Simulation summary

PBEsol+DMFT gives orthorhombic HfVN2 (space group Pmmn, no. 59) (remark: not the ground state) an electronic heat capacity coefficient γ of 17.164 mJ/(mol K²).

PBEsol+DMFT gives body-centered cubic V an electronic heat capacity coefficient γ of 5.556 mJ/(mol K²). In the lab, it shows a Sommerfeld coefficient of 9.04 mJ/(mol K²) (mean of experimental values).

PBEsol+DMFT gives Mo2Ga2C (space group P63/mmc) an electronic heat capacity coefficient γ of 4.865 mJ/(mol K²).

PBEsol+DMFT predicts that Ti2MoSn (space group P4/mmm) has an electronic heat capacity coefficient γ of 6.656 mJ/(mol K²).

PBEsol+DMFT predicts that rhombohedral TiSn2Se6 (space group R-3, no. 148) (remark: doubtful: differences from other cells or methods may come from unequal k-meshes, smearings or other settings) has an electronic heat capacity coefficient γ of 2.160 mJ/(mol K²).

PBEsol+DMFT predicts that monoclinic La4CuO7 (space group C2/m, no. 12) (at 20 GPa) has an electronic heat capacity coefficient γ of 2.34 mJ/(mol K²).

PBEsol+DMFT gives hexagonal CoNi(11-20) (space group P-6m2, no. 187) (t_film = 6.1 Å) an electronic heat capacity coefficient γ of 58.06 mJ/(mol K²).

PBEsol+DMFT gives trigonal TiCuAgF8 (space group P3m1, no. 156) (at 8 GPa) an electronic heat capacity coefficient γ of 34.00 mJ/(mol K²).